DFT results

r2SCAN meta-GGA run on TeO1.875S0.125 [P41212], random alloy finished: average first-neighbour Te–O interatomic distance = 2.01 Å, average first-neighbour Te–S interatomic distance = 2.47 Å
r2SCAN meta-GGA run on BiV0.25As0.75O4 [I41/a], random alloy finished: average first-neighbour V–O interatomic distance = 1.72 Å, average first-neighbour As–O interatomic distance = 1.70 Å
r2SCAN meta-GGA run on Zn0.625Mg0.375SiN2 [Pna21], chemically disordered alloy finished: average first-neighbour Mg–N interatomic distance = 2.08 Å, average first-neighbour Zn–N interatomic distance = 2.05 Å
r2SCAN meta-GGA run on CoPdMnAl [Fm-3m], random alloy finished: average first-neighbour Co–Mn interatomic distance = 2.53 Å, average first-neighbour Co–Al interatomic distance = 2.54 Å, average first-neighbour Pd–Mn interatomic distance = 2.62 Å, average first-neighbour Pd–Al interatomic distance = 2.61 Å
r2SCAN meta-GGA run on Ag0.375Cu0.625GaS2 [I-42d], chemically disordered alloy finished: average first-neighbour Cu–S interatomic distance = 2.32 Å, average first-neighbour Ag–S interatomic distance = 2.51 Å
r2SCAN meta-GGA run on SrCr0.25W0.75O4 [I41/a], chemically disordered alloy finished: average first-neighbour W–O interatomic distance = 1.78 Å, average first-neighbour Cr–O interatomic distance = 1.65 Å
r2SCAN meta-GGA run on Co2FeAl0.5Si0.5 [Fm-3m], chemically disordered alloy finished: average first-neighbour Co–Al interatomic distance = 2.46 Å, average first-neighbour Co–Si interatomic distance = 2.42 Å
r2SCAN meta-GGA run on ScAs0.267S0.733 [Fm-3m], chemically disordered alloy finished: average first-neighbour Sc–S interatomic distance = 2.64 Å, average first-neighbour Sc–As interatomic distance = 2.66 Å